DFT results

DFT (r2SCAN) predicts that a Nb3Sn/CdS(10-10) Schottky contact has an interface energy of 0.54 J m-2.
DFT (r2SCAN) predicts that a Mo5Si3/Si(111) Schottky contact, with interfacial Sr has an interface energy of 0.94 J m-2.
DFT (r2SCAN) predicts that TiSi2 on H-terminated diamond(111) has an interface energy of 0.69 J m-2.
DFT (r2SCAN) predicts that a Pt2Si/InAs(001) Schottky contact has an interface energy of 0.925 J m-2.
DFT (r2SCAN) predicts that MoSi2 on AlAs(110) has an interface energy of 1.93 J m-2.
DFT (r2SCAN) gives a ScRe2/AlGaN2(10-10) Schottky contact an interface energy of 0.95 J m-2.
DFT (r2SCAN) predicts that a TaIr/6H-SiC(000-1) Schottky contact has an interface energy of 1.24 J m-2.
DFT (r2SCAN) gives a VPt2/β-Ga2O3(010) Schottky contact an interface energy of 0.88 J m-2.
DFT (r2SCAN) predicts that a Hf3Ge2/CdS(0001) Schottky contact has an interface energy of -0.26 J m-2.
DFT (r2SCAN) predicts that Pt on Si(111) has an interface energy of -3.44 J m-2.
DFT (r2SCAN) gives a TiSi/Si(001) Schottky contact, with interfacial Mg an interface energy of 1.49 J m-2.
DFT (r2SCAN) gives a TaMoN/c-BN(001) Schottky contact an interface energy of 3.03 J m-2.
DFT (r2SCAN) predicts that Tl on AlGaN2(10-10) has an interface energy of 1.81 J m-2.
DFT (r2SCAN) predicts that a Cu2Sb/ZnO(000-1) Schottky contact has an interface energy of 0.89 J m-2.
DFT (r2SCAN) predicts that a Ni2In3/InP(001) Schottky contact has an interface energy of 0.82 J m-2.
DFT (r2SCAN) predicts that an YSn3/ZnO(0001) Schottky contact has an interface energy of -1.84 J m-2.
DFT (r2SCAN) gives a Mo5Si3/Si(111) Schottky contact, with interfacial Be an interface energy of 1.29 J m-2.
DFT (r2SCAN) gives a CaSi/InAlP2(001) Schottky contact an interface energy of -0.43 J m-2.
DFT (r2SCAN) gives a PtSn/β-Ga2O3(100) Schottky contact an interface energy of 1.50 J m-2.
DFT (r2SCAN) gives Hf2Au on AlSb(001) an interface energy of 0.76 J m-2.
DFT (r2SCAN) gives a PtCoO2/4H-SiC(0001) Schottky contact an interface energy of -4.47 J m-2.
DFT (r2SCAN) gives a ZrIr3/Ga2AsSb(110) Schottky contact an interface energy of 0.39 J m-2.
DFT (r2SCAN) gives Hf2Si on Si(111), with segregated Ag an interface energy of 1.03 J m-2.
DFT (r2SCAN) gives a Ni2B/β-Ga2O3(100) Schottky contact an interface energy of 2.51 J m-2.